Computed values

Co3Au6Ge5 (P-31m) by r2SCAN meta-GGA -> unit-cell volume 227.9 Å³, number of formula units Z 1
Ni4CaSiP2 (P4/mmm, #123) by GGA-PBEsol -> unit-cell volume (Z = 1) 105.2 Å³